Computed values

With r²SCAN, we obtain for PuF3 in P63/mmc, no. 194 an electron density of states mass of 17 m_e, an effective density of conduction states at 300 K of 1.7e+21 per cm³, a distance to the next conduction band of its spin of 0.00 eV, a distance to the conduction bottom of the other spin of 1.73 eV, a hole mass of 46 m_e and a hole density of states mass of 28 m_e.
Calculations on NaAcPdO3 in Immm, no. 71 with r²SCAN yield an electron density of states mass of 2.3 m_e, an effective density of conduction states at 300 K of 8.7e+19 per cm³, a distance to the next conduction band of 0.12 eV, a hole mass of 1.2 m_e, a hole density of states mass of 6.1 m_e and an effective density of valence states at 300 K of 3.8e+20 per cm³.